Cu2Au4Zn (space group I4/mmm) by DFT-r2SCAN -> partial DOS of Cu 3d states at E_F per eV and Cu atom 0.084, partial DOS of Au 5d states at E_F per eV and Au atom 0.057, partial DOS of Zn 3d states at E_F per eV and Zn atom 0.005
Mg2PdGa (space group P63/mmc) by DFT-r2SCAN -> partial DOS of Pd 4d states at E_F per eV and Pd atom 0.12, partial DOS of Ga 4s states at E_F per eV and Ga atom 0.047, partial DOS of Ga 4p states at E_F per eV and Ga atom 0.60
Mg6ZrSn (space group Amm2) by DFT-r2SCAN -> partial DOS of Zr 4d states at E_F per eV and Zr atom 1.25, partial DOS of Sn 5s states at E_F per eV and Sn atom 0.039, partial DOS of Sn 5p states at E_F per eV and Sn atom 0.27
BaLaAu2 (space group P4/mmm) by DFT-r2SCAN -> partial DOS of Ba 5d states at E_F per eV and Ba atom 1.14, partial DOS of La 5d states at E_F per eV and La atom 1.15, partial DOS of La 4f states at E_F per eV and La atom 0.18, partial DOS of Au 5d states at E_F per eV and Au atom 0.088